DFT results

Within r2SCAN0, CdMg2O3 in P-3m1 is found to have a magnetization M of 0.00 Bohr magnetons per atom. Within HSE06, Sb in place of Si at the interface of IrSi(001) on Si(111) (1.3×10¹⁴ per cm²) (remark: an idealized interface; the same calculation in r2SCAN failed its lab check) is found to have an n-type Schottky barrier height of 0.30 eV and a Schottky barrier height to p-type material, φBp of 0.85 eV. Within r2SCAN, ZnCu3Y in I4mm is found to have an optical dielectric constant (real part, 633 nm) of -13 and an ε2 at 633 nm of 8.0. Rh2Ba6As in C2/m was studied in r2SCAN+rVV10, where its ΔEf equals -0.49 eV atom⁻¹.